DFT results

r2SCAN run on CaTa2Ru3 in P4/mmm finished: unit-cell volume = 103.0 Å³, number of atoms in the cell = 6
PBEsol run on Pb₄Cd₂Se₅Te in P-3m1, No. 164 finished: unit-cell volume = 324.6 Å³, number of formula units Z = 1, volume per atom = 27.05 Å³
LDA run on B2 RuAl finished: unit-cell volume (Z = 1) = 25.79 Å³
rev-vdW-DF2 run on zinc-blende ZnSe in F-43m finished: unit-cell volume (8 atoms) = 185.0 Å³
HSE06 run on Ce₂ZnNiN in P4/mmm, No. 123 finished: unit-cell volume = 89.53 Å³, number of formula units Z = 1
PBEsol run on SiGeO₄ in C222₁, No. 20 finished: unit-cell volume = 351.4 Å³, number of formula units Z = 4
r2SCAN+rVV10 run on Ca₃MgTeSe₃ in P4/mmm, No. 123 finished: unit-cell volume (Z = 1) = 207.4 Å³
TM run on Cs₂CaSnO₄ in P2/m, No. 10 finished: unit-cell volume (Z = 1) = 140.2 Å³
PBEsol run on Ba₂ZnSeO₆ in Fm-3m, No. 225 finished: unit-cell volume = 499.8 Å³, number of formula units Z = 4
PBEsol run on TiTaCu₂ in P-6m2, No. 187 finished: unit-cell volume (4 atoms) = 57.92 Å³, volume per atom = 14.48 Å³
r2SCAN run on CaFe₂F₆ in P-31m, No. 162 finished: unit-cell volume = 120.2 Å³, number of formula units Z = 1, volume per atom = 13.36 Å³
HSE12s run on beta-Sn finished: unit-cell volume (4 atoms) = 109.3 Å³
r2SCAN+U run on Li₃MnAl₂NbO₇ in Pca2₁, No. 29 finished: unit-cell volume (Z = 4) = 505.1 Å³, volume per atom = 9.020 Å³
PBE run on MgCd₃S₄ in P-43m, No. 215 finished: unit-cell volume = 202.3 Å³, number of formula units Z = 1
rev-vdW-DF2 run on LiBiS in P2₁/m, No. 11 finished: unit-cell volume = 146.7 Å³, number of formula units Z = 2
LAK run on ordered In₀.₅Al₀.₅Sb in P-4m2, No. 115 finished: unit-cell volume (4 atoms) = 135.6 Å³